Calculated properties

Calculations on the H interstitial (H_i) in Os2VAl (Fm-3m) with DFT (r2SCAN) yield a binding energy of one added H atom of -1.14 eV, a volume that one added H atom takes up of 2.8 Å³ and a change of the cell's net moment with one H atom added of 0.00 μB. With DFT (r2SCAN), we obtain for the H interstitial (H_i) in reidite-type hafnium silicate a binding energy of one added H atom of -3.54 eV, a volume that one added H atom takes up of 2.6 Å³ and a change of the cell's net moment with one H atom added of 1 μB. With DFT (r2SCAN), we obtain for the H interstitial (H_i) in tungsten monoboride (WB) (Pnma) (remark: in a cell of 16 atoms) a binding energy of one added H atom of -1.68 eV and a volume that one added H atom takes up of 2.4 Å³.